{"formula": "RhNi", "sg": "P4/mmm", "xc": "r2SCAN+rVV10", "cell volume [Å³]": 24.17, "number of formula units Z": 1, "volume per atom [Å³]": 12.09}
{"formula": "copper nickel phosphide (CuNiP)", "sg": "#216", "xc": "LAK", "cell volume (Z = 4) [Å³]": 157.1, "volume per atom [Å³]": 13.09}
{"formula": "InAsO3", "sg": "#62", "xc": "r²SCAN", "cell volume (Z = 4) [Å³]": 250.6}
{"formula": "barium gold tin selenide (BaAu2SnSe4)", "sg": "#23", "xc": "r²SCAN", "cell volume [Å³]": 476.9, "number of atoms in the cell": 16}
{"formula": "zinc-blende Si0.5Ge0.5", "xc": "LDA", "cell volume [Å³]": 164.7, "number of atoms in the cell": 8}
{"formula": "CrTl2FI3", "sg": "#71", "xc": "SevenNet-l3i5 (machine-learned potential)", "cell volume [Å³]": 461.0, "number of atoms in the cell": 14}
{"formula": "intermetallic MgSc2Ir", "sg": "#123", "xc": "PET-OMAD-S (machine-learned potential)", "remark": "doubtful: it relaxed to a cell whose proportions differ from the given one's by over 8%", "cell volume [Å³]": 78.78, "number of atoms in the cell": 4}
{"formula": "intermetallic TaAl2", "sg": "#59", "xc": "MACE-MPA-0 (machine-learned potential)", "cell volume (Z = 2) [Å³]": 99.08}
{"formula": "ordered RuCl0.5Br2.5", "sg": "#38", "xc": "PBE+D3(BJ)", "cell volume (16 atoms) [Å³]": 406.2}
{"formula": "VFeN2", "sg": "P-4m2", "xc": "MACE-MPA-0 (machine-learned potential)", "cell volume [Å³]": 39.34, "number of formula units Z": 1, "volume per atom [Å³]": 9.834}
{"formula": "cesium thallium tungsten chloride (CsTlWCl6)", "sg": "#149", "xc": "r2SCAN+U+rVV10", "cell volume [Å³]": 319.9, "number of atoms in the cell": 9}
{"formula": "CrNiRh", "sg": "P2/m", "xc": "r²SCAN", "cell volume [Å³]": 151.0, "number of formula units Z": 4}
{"formula": "barium silicide (BaSi)", "sg": "#63", "xc": "HSE", "cell volume [Å³]": 251.4, "number of formula units Z": 4}
{"formula": "copper aluminum silicide (Cu2AlSi2)", "sg": "#164", "xc": "optB86b-vdW", "cell volume (Z = 1) [Å³]": 74.47}
{"formula": "Ta2Si4C5Ge", "sg": "P3m1", "xc": "r2SCAN+rVV10", "cell volume (Z = 1) [Å³]": 149.4}
{"formula": "silver aluminum oxide (AgAlO2)", "sg": "#194", "xc": "r²SCAN", "cell volume (8 atoms) [Å³]": 87.98}
{"formula": "intermetallic MgTiZnGa", "sg": "#47", "xc": "rMS-RPBEl", "cell volume (Z = 1) [Å³]": 65.83}
{"formula": "calcium lutetium oxide (CaLu2O4)", "sg": "#166", "xc": "r²SCAN", "cell volume (hexagonal axes, 21 atoms) [Å³]": 274.9}
{"formula": "zirconium molybdenum nitride (ZrMoN2)", "sg": "#187", "xc": "r²SCAN", "cell volume (4 atoms) [Å³]": 43.80, "volume per atom [Å³]": 10.95}
{"formula": "intermetallic Al3NbMo4", "sg": "#123", "xc": "PET-OMat-S (machine-learned potential)", "cell volume [Å³]": 127.3, "number of formula units Z": 1}
{"formula": "tantalum carbide (Ta4C5)", "sg": "#87", "xc": "SevenNet-l3i5 (machine-learned potential)", "cell volume [Å³]": 219.9, "number of formula units Z": 2}
{"formula": "intermetallic WPt2Ni2", "sg": "#12", "xc": "HSE", "cell volume [Å³]": 132.7, "number of atoms in the cell": 10, "volume per atom [Å³]": 13.27}
{"formula": "rock-salt TiN", "sg": "Fm-3m", "xc": "r²SCAN", "cell volume [Å³]": 75.82, "number of formula units Z": 4}
{"formula": "fcc Pt", "xc": "GGA-PBE", "cell volume [Å³]": 62.28, "number of atoms in the cell": 4}